DFT-HSE06 predicts that KPt2IrS6 (C2/m) has a calculated least direct gap of 2.34 eV.
DFT-PBEsol predicts that NaBiSe2 (R-3m) has an electron effective mass of 0.16 electron masses.
derived from G0W0@r2SCAN predicts that Li3LaSbAs (P2/m) (gap: G0W0, wavelength: 1064, thickness: 500) has a calculated band gap by G0W0 of 0.65 eV.
Stillinger-Weber (force field) gives Zn3SeTe2 (P3m1) (+1% (0001) biaxial strain) a volume of 27 Å³ per atom.
r2SCAN+rVV10 predicts that Si4O7S (P1) has a formation energy of -2.7 eV per atom.
DFT-HSE06 predicts that NaB3P (P-3m1) has a magnetic moment of 0.0 μB per atom.
PET-OMat-S (machine-learned potential) predicts that calcium thioaluminate (I-4) (remark: doubtful: it relaxed to a cell whose proportions differ from the given one's by over 8%) has a bulk modulus of 26 GPa.
r2SCAN+U gives Cs2NiPdF6 (P4/mmm) a largest atomic moment of 1.74 μB, a magnetisation of 0.00 T and a lead of parallel spins over the best other order of -203 meV per magnetic atom.